Computed values

r2SCAN run on CoCrO4 in Pnma (remark: other calculations of this phase find no net moment) finished: total magnetic moment = 2.99 μB/formula unit
r2SCAN+rVV10 run on CuAs3 in I-42d finished: total magnetic moment = 0.00 μB/formula unit
r2SCAN+rVV10 run on BaCd2TlSb3 in Imm2 finished: total magnetic moment = 0.00 μB/formula unit
PBEsol run on CoNi5 in P4/mmm finished: total magnetic moment = 4.80 μB/formula unit
r2SCAN run on Lu5Re2O12 in C2/m finished: total magnetic moment = 0.00 μB/formula unit
r2SCAN run on GdLu2H3O3 in I-4m2 finished: total magnetic moment = 0.00 μB/formula unit
r2SCAN run on AgBe35O36 in Cm (remark: the magnetic order is undecided) finished: total magnetic moment = 1.00 μB/formula unit
r2SCAN+U run on ZnNiGeO4 in P4122 finished: total magnetic moment = 0.00 μB/formula unit
r2SCAN+rVV10 run on Sc2Sb in P4/nmm (remark: the magnetic order is undecided) finished: total magnetic moment = 0.40 μB/formula unit
r2SCAN run on FeAl2B2 in P4/mbm finished: total magnetic moment = 0.33 μB/formula unit
r2SCAN run on Pb5Bi4SnGeTe13 in P1 finished: total magnetic moment = 0.00 μB/formula unit
r2SCAN run on Y2Te3 in P-4m2 finished: total magnetic moment = 0.00 μB/formula unit
r2SCAN+U run on Ni2MnIrO8 in Cmmm finished: total magnetic moment = 1.48 μB/formula unit
WC run on CsMnBr3 in P63/mmc (remark: not the ground state) finished: total magnetic moment = 5.0 μB/formula unit
r2SCAN+D4 run on ZnSe2O5 in C2/c finished: total magnetic moment = 0.00 μB/formula unit
r2SCAN run on LiCo3O6 in C2/m (remark: other calculations of this phase find no net moment) finished: total magnetic moment = 2.0 μB/formula unit